Computed values

| Compound | Symmetry | Functional | Result |
|---|---|---|---|
| NaLi<sub>3</sub>Cu<sub>2</sub>Sn<sub>2</sub> | P3m1 | r²SCAN | unit-cell volume 160.8 Å³; number of formula units Z 1; volume per atom 20.10 Å³ |
| Ba<sub>2</sub>TaSnO<sub>6</sub> | P4/mmm | PBEsol | conventional cell volume 148.8 Å³; number of formula units Z 1 |
| AgAuCu<sub>3</sub>In | P3m1 | PBEsol | unit cell volume (Z = 1) 88.08 Å³ |
| Na<sub>2</sub>TaNbO<sub>6</sub> | R3 | r²SCAN | unit-cell volume (hexagonal axes) 356.1 Å³; number of atoms in the cell 30; volume per atom 11.87 Å³ |
| LiCoCl2 | R-3m | r²SCAN+rVV10 | volume of the conventional unit cell (hexagonal axes) 190.6 Å³; number of atoms in the cell 12 |
| C<sub>8</sub>H<sub>10</sub>N<sub>14</sub>O<sub>4</sub> | P-1 | r²SCAN+rVV10 | cell volume V (Z = 1) 341.3 Å³ |
| BiSO | I4/mmm | SG4 | unit cell volume (Z = 4) 220.8 Å³ |
| LiCoBeAl | P4mm | r²SCAN | volume of the conventional unit cell 47.16 Å³; number of formula units Z 1 |
| In<sub>3</sub>GaN<sub>4</sub> | P-43m | LDA | cell volume 112.1 Å³; number of formula units Z 1 |
| In<sub>2</sub>Ga<sub>2</sub>As<sub>3</sub>Bi | P3m1 | GFN1-xTB (tight binding) | unit-cell volume 227.1 Å³; number of atoms in the cell 8 |
| RbSr<sub>3</sub>N<sub>8</sub> | P4/nmm | r²SCAN+rVV10 | unit cell volume 390.5 Å³; number of atoms in the cell 24 |
| YP | Fm-3m | LDA | unit cell volume 170.9 Å³; number of formula units Z 4 |